{"compound": "RbNa2CuS2", "space_group": "I4/mmm, no. 139", "method": "r²SCAN+rVV10", "mean Bader atomic volume of rubidium [Å³]": 31.9, "mean Bader atomic volume of sodium [Å³]": 10.1, "mean Bader atomic volume of copper [Å³]": 21.8, "mean Bader atomic volume of sulfur [Å³]": 42.5}
{"compound": "Na2Cd2O3", "space_group": "P21/c, no. 14", "method": "r2SCAN", "mean Bader atomic volume of sodium [Å³]": 8.9, "mean Bader atomic volume of cadmium [Å³]": 19.0, "mean Bader atomic volume of oxygen [Å³]": 17.0}
{"compound": "Li3RuH7", "space_group": "P42/mnm, no. 136", "method": "r2SCAN", "mean Bader atomic volume of lithium [Å³]": 3.6, "mean Bader atomic volume of ruthenium [Å³]": 17.1, "mean Bader atomic volume of hydrogen [Å³]": 8.4}
{"compound": "La14CSb8O7", "space_group": "P4bm, no. 100", "method": "r²SCAN+rVV10", "mean Bader atomic volume of lanthanum [Å³]": 22.8, "mean Bader atomic volume of carbon [Å³]": 18.4, "mean Bader atomic volume of antimony [Å³]": 47.0, "mean Bader atomic volume of oxygen [Å³]": 15.4}